We ran r2SCAN on Ga2Cu3CaSb2O12 (Pn-3) (at a temperature of 600 K) and found that its median phonon MFP for thermal transport is 25 nm, its thermal-conductivity-weighted median phonon group velocity is 3.8 km/s and its median lifetime of the phonons responsible for heat conduction is 4.9 ps.